Simulation summary

Formula & Symmetry & Method & Result \\
\hline
CuHg2AlSe4 & I-42m & LDA & unit cell volume 386.0 Å³; number of formula units Z 2 \\
FeRhSi & P4/nmm & r2SCAN & unit cell volume 75.96 Å³; number of formula units Z 2 \\
AlBP2 & R3m & PW91 & volume of the unit cell (hexagonal axes) 194.5 Å³; number of atoms in the cell 12 \\
Mg2Pd2Zn & Immm & optB88-vdW & volume of the conventional unit cell 177.8 Å³; number of atoms in the cell 10 \\